Computed values

We ran DFT (r2SCAN) on TaSi (Cmcm) and found that its cell volume V (8 atoms) is 121.0 Å³.
When Co3Pt2Si5 (C2/m) is calculated with DFT (PBEsol), the cell volume V (Z = 2) is 245.7 Å³.
We ran r2SCAN+rVV10 on InGa3AlAs2Sb3 (Cm) and found that its cell volume V (20 atoms) is 541.7 Å³.
When W4Mo (R-3m) is calculated with EAM (force field), the cell volume V (hexagonal axes) is 238.3 Å³ and the number of atoms in the cell is 15.
We ran RPBE on monteponite (CdO) and found that its cell volume V is 113.1 Å³, its number of atoms in the cell is 8 and its volume per atom is 14.14 Å³.
When SbSeCl (P63mc) is calculated with r2SCAN+D3(BJ), the cell volume V is 167.8 Å³ and the number of formula units Z is 2.
We ran rVV10 on GeClBr (C2/m) (remark: doubtful: it relaxed to a cell whose proportions differ from the given one's by over 8%) and found that its cell volume V is 340.5 Å³, its number of atoms in the cell is 12 and its volume per atom is 28.38 Å³.
When Mg2Rh2IrBi (P-3m1) is calculated with DFT (r2SCAN), the cell volume V is 96.18 Å³ and the number of formula units Z is 1.